Compound & Symmetry & Functional & Remark & Result \\
\hline
Ca3Ti2O7 & Cmc21 & HSE06 & - & cell volume 568.8 Å³; number of atoms in the cell 48; volume per atom 11.85 Å³ \\
intermetallic Co$_{2}$Pd & #139 & r2SCAN+rVV10 & - & unit cell volume (Z = 2) 73.42 Å³ \\
SrNiSiGe$_{2}$ & #42 & MACE-MPA-0 (machine-learned potential) & - & volume of the unit cell 378.0 Å³; number of formula units Z 4 \\
CsHO & #36 & GGA-PBEsol & - & conventional cell volume (12 atoms) 209.8 Å³ \\
Ca$_{2}$CdPAs & #36 & GGA-PBEsol & - & cell volume V 478.7 Å³; number of atoms in the cell 20 \\
ScInN$_{2}$ (scandium indium nitride) & #31 & LDA & - & unit cell volume 116.1 Å³; number of atoms in the cell 8 \\
Al$_{3}$GaSb$_{4}$ (aluminum gallium antimonide) & #215 & GGA-PBE & - & unit cell volume (8 atoms) 241.6 Å³; volume per atom 30.20 Å³ \\
SrZnCdF$_{6}$ (strontium zinc cadmium fluoride) & #149 & SOGGA & - & volume of the conventional unit cell 137.9 Å³; number of atoms in the cell 9; volume per atom 15.33 Å³ \\
Bi$_{2}$Re$_{2}$O$_{7}$ (bismuth rhenium oxide) & #227 & r²SCAN & - & cell volume V 1149 Å³; number of atoms in the cell 88 \\
VO (vanadium oxide) & #139 & LDA & - & unit cell volume (4 atoms) 35.20 Å³ \\
Magnéli phase V$_{5}$O$_{9}$ & #2 & r2SCAN+rVV10 & - & volume of the unit cell (28 atoms) 276.9 Å³ \\
fcc Sn & - & CHGNet 0.3.0 (machine-learned potential) & - & unit cell volume (4 atoms) 112.5 Å³; volume per atom 28.12 Å³ \\
intermetallic Ti$_{7}$Mn$_{8}$Sn$_{5}$ & #87 & r²SCAN & - & unit cell volume (Z = 2) 668.0 Å³ \\
Sb5O7I & P21/c & GGA-PBEsol & it relaxed far from the starting structure & conventional cell volume (52 atoms) 970.3 Å³ \\
Li & Fm-3m & MS2 & - & cell volume 79.79 Å³; number of atoms in the cell 4 \\
Hg$_{4}$Mg$_{3}$Se$_{2}$Te$_{5}$ & #160 & PET-MAD-S 1.6+D3(BJ) (machine-learned potential) & - & unit cell volume (hexagonal axes, 42 atoms) 1354 Å³ \\